Crystal  Space group  Functional  Remark  Total magnetization per formula unit [Bohr magnetons]
MnRuNiAl  F-43m, cubic  r2SCAN+rVV10  -  4.05
TlGeBr3  R-3, rhombohedral  DFT-PBE  -  0.00
Pt3Co  Pm-3m  DFT-PBEsol  -  2.82
Mn2HgCd  Fm-3m, cubic  DFT-PBEsol  -  0.00
Mn3Si  P6_3/mmc, hexagonal  DFT-HSE06  not the ground state  12.08
Sr2La2O5  Cmce  r2SCAN+rVV10  -  0.00
CuTeCl  P4122  r2SCAN+rVV10  -  0.00
In2CrAlO6  R3, rhombohedral  DD-RSH-CAM  -  3.0
KNaCdO2  C2/c, monoclinic  DFT-r2SCAN  -  0.00
V2Sn2S6TeSe  P3m1, trigonal  DFT (LDA)  another spin order may be lower  2.13
SrCaRu2O6  I-42m, tetragonal  DFT-HSE06  another spin order may be lower  4.0
pilsenite (Bi4Te3)  R-3m, rhombohedral  optB86b-vdW  -  0.00
SrFeO4  I4_1/a, tetragonal  DFT-r2SCAN  -  0.00
Fe6PtAu  P4/mmm, tetragonal  AM05  another spin order may be lower  16.21
Cu2CdSnO4  P-3m1, trigonal  DFT-r2SCAN  another spin order may be lower  0.61
SrMn3Cr4O12  Im-3, cubic  DFT-r2SCAN  -  23.0